DFT results

Formula; Symmetry; Method; Result
ordered Mg₀.₅Cd₀.₅Te; No. 115; Boltzmann equation in r2SCAN; "relative coherence contribution to the lattice thermal conductivity at 300 K (BTE, r2SCAN) 0.72 %; anisotropy factor κ_lat(max)/κ_lat(min) at T = 300 K from the BTE with the r2SCAN meta-GGA 1.16; smallest principal value of the lattice thermal conductivity tensor at 300 K from the Boltzmann transport equation with r²SCAN 5.38 W/mK; average phonon linewidth-to-frequency ratio at 300 K from the Boltzmann transport equation with r2SCAN 1.18 %; mean phonon thermal conductivity at 300 K calculated with the r2SCAN functional 5.93 W/mK"
Mg₂CaAsP; No. 156; DFT-r2SCAN; "k²_max (thickness-shear mode) 0.1 %; maximum effective transverse piezoelectric stress constant of a clamped thin film 0.06 C m⁻²; energy-harvesting figure of merit FOM_max 0.03 GPa"
Ga₂AgY₆; No. 71; DFT-r2SCAN; "elastic stiffness C11 98.2 GPa; elastic stiffness C12 37.8 GPa; elastic stiffness C13 28.8 GPa; elastic stiffness C22 96.2 GPa; elastic stiffness C23 34.4 GPa; elastic stiffness C33 106 GPa"
Zr₈Mg; No. 63; DFT-r2SCAN; enthalpy of formation 0.03 eV per atom